According to r²SCAN+rVV10 with HSE06 band edges, N on Se's site in SrCaSe2 (P4/nmm) (site 2c at 0.25 0.25 0.87) (remark: further charges may be stable) has a ZPL position for electron capture by a center of charge 0 of 1.73 eV, a relaxation energy for electron capture in charge state 0 of 0.70 eV, a mean phonon energy ħω for electron capture at q = 0 of 19 meV, a lower-bound Huang-Rhys factor for capture of an electron by the defect with charge 0 of 36.3, a classical ΔEb for nonradiative electron capture at charge 0 of 0.38 eV and a PL peak position for radiative electron capture by the 0 charge state of 1.03 eV. According to r²SCAN with HSE06 band edges, interstitial nitrogen in monoclinic TaSr2N3 (C2/c) (remark: further charges may be stable) has a 0–0 transition energy for hole capture starting from charge state -1 of 2.20 eV, an E_rel (h⁺ capture at q = -1) of 0.69 eV, an avg. phonon energy (h⁺ capture at q = -1) of 74 meV, a lower bound on the HR factor for hole capture at charge -1 of 9.4, a classical barrier height Eb for nonradiative h⁺ capture at q = -1 of 0.82 eV and an emission peak energy for radiative hole capture in charge state -1 of 1.51 eV. At the r²SCAN+rVV10 with HSE06 band edges level, oxygen substituting for tellurium in zincblende zinc telluride shows a 0–0 transition energy for hole capture starting from charge state -1 of 1.69 eV, an E_rel (h⁺ capture at q = -1) of 0.13 eV, an avg. phonon energy (h⁺ capture at q = -1) of 22 meV, a classical barrier height Eb for nonradiative h⁺ capture at q = -1 of 4.80 eV, an emission peak energy for radiative hole capture in charge state -1 of 1.56 eV and a luminescence band width at 300 K for capture of a hole by the defect with charge -1 of 0.20 eV. At the r²SCAN with HSE06 band edges level, Y on Ba's site in BaMo4O8(PO4)2 (I-42m) (remark: further charges may be stable) shows a 0–0 transition energy for hole capture starting from charge state 0 of 1.64 eV, an E_rel (h⁺ capture at q = 0) of 0.72 eV, an avg. phonon energy (h⁺ capture at q = 0) of 87 meV, a lower bound on the HR factor for hole capture at charge 0 of 8.3, a classical barrier height Eb for nonradiative h⁺ capture at q = 0 of 0.29 eV and an emission peak energy for radiative hole capture in charge state 0 of 0.92 eV. At the r²SCAN with HSE06 band edges level, a lithium-on-magnesium antisite in orthorhombic MgLi2Br4 (Cmmm) (remark: further charges may be stable) shows a ZPL position for electron capture by a center of charge 0 of 4.31 eV, a relaxation energy for electron capture in charge state 0 of 1.43 eV, a mean phonon energy ħω for electron capture at q = 0 of 26 meV, a lower-bound Huang-Rhys factor for capture of an electron by the defect with charge 0 of 55.4, a classical ΔEb for nonradiative electron capture at charge 0 of 1.44 eV and a PL peak position for radiative electron capture by the 0 charge state of 2.88 eV. At the r²SCAN with HSE06 band edges level, Li on Cd's site in CdBeS2 (Pna21) (remark: further charges may be stable) shows a ZPL position for electron capture by a center of charge 0 of 3.14 eV, a relaxation energy for electron capture in charge state 0 of 0.51 eV, a mean phonon energy ħω for electron capture at q = 0 of 44 meV, a lower-bound Huang-Rhys factor for capture of an electron by the defect with charge 0 of 11.6, a classical ΔEb for nonradiative electron capture at charge 0 of 3.42 eV and a PL peak position for radiative electron capture by the 0 charge state of 2.63 eV. At the r²SCAN with HSE06 band edges level, a rhodium vacancy in orthorhombic ZrRhNaO4 (Imma) (remark: further charges may be stable) shows a ZPL position for electron capture by a center of charge -2 of 1.83 eV, a relaxation energy for electron capture in charge state -2 of 0.76 eV, a mean phonon energy ħω for electron capture at q = -2 of 65 meV, a lower-bound Huang-Rhys factor for capture of an electron by the defect with charge -2 of 11.6, a classical ΔEb for nonradiative electron capture at charge -2 of 0.38 eV and a PL peak position for radiative electron capture by the -2 charge state of 1.07 eV. At the r²SCAN with HSE06 band edges level, an oxygen vacancy in monoclinic K3NdP2O8 (P2_1/m) (on the 2e position, fractional coordinates 0.94, 0.25, 0.9) (remark: further charges may be stable; The perfect crystal gains by a distortion that a defect or a carrier set off in another calculation, so it is probably unstable at 0 K, and these numbers are for the undistorted form) shows a ZPL position for electron capture by a center of charge +1 of 3.99 eV, a relaxation energy for electron capture in charge state +1 of 1.82 eV, a mean phonon energy ħω for electron capture at q = +1 of 77 meV, a lower-bound Huang-Rhys factor for capture of an electron by the defect with charge +1 of 23.8, a classical ΔEb for nonradiative electron capture at charge +1 of 0.65 eV and a PL peak position for radiative electron capture by the +1 charge state of 2.17 eV. According to r²SCAN with HSE06 band edges, interstitial oxygen in low-barium disilicate has a 0–0 transition energy for hole capture starting from charge state -2 of 3.36 eV, an E_rel (h⁺ capture at q = -2) of 1.64 eV, an emission peak energy for radiative hole capture in charge state -2 of 1.72 eV and a luminescence band width at 300 K for capture of a hole by the defect with charge -2 of 0.76 eV. At the r²SCAN with HSE06 band edges level, Ga on As's site in Ga2Al2As2O9 (Pbam) (remark: further charges may be stable) shows a 0–0 transition energy for hole capture starting from charge state -1 of 3.23 eV, an E_rel (h⁺ capture at q = -1) of 1.35 eV, an avg. phonon energy (h⁺ capture at q = -1) of 49 meV, a lower bound on the HR factor for hole capture at charge -1 of 27.6, a classical barrier height Eb for nonradiative h⁺ capture at q = -1 of 0.66 eV and an emission peak energy for radiative hole capture in charge state -1 of 1.88 eV. At the r²SCAN with HSE06 band edges level, niobium substituting for tungsten in triclinic lithium ditungstate (P-1) (2i site at (0.19, 0.95, 0.84)) shows a ZPL position for electron capture by a center of charge 0 of 3.48 eV, a relaxation energy for electron capture in charge state 0 of 1.36 eV, a mean phonon energy ħω for electron capture at q = 0 of 61 meV, a lower-bound Huang-Rhys factor for capture of an electron by the defect with charge 0 of 22.2, a classical ΔEb for nonradiative electron capture at charge 0 of 0.82 eV and a PL peak position for radiative electron capture by the 0 charge state of 2.11 eV. At the r²SCAN with HSE06 band edges level, Cl vacancy in KZn2(BO3)Cl2 (R32) shows a 0–0 transition energy for hole capture starting from charge state 0 of 3.96 eV, an E_rel (h⁺ capture at q = 0) of 1.90 eV, an avg. phonon energy (h⁺ capture at q = 0) of 44 meV, a classical barrier height Eb for nonradiative h⁺ capture at q = 0 of 0.56 eV, an emission peak energy for radiative hole capture in charge state 0 of 2.05 eV and a luminescence band width at 300 K for capture of a hole by the defect with charge 0 of 0.82 eV.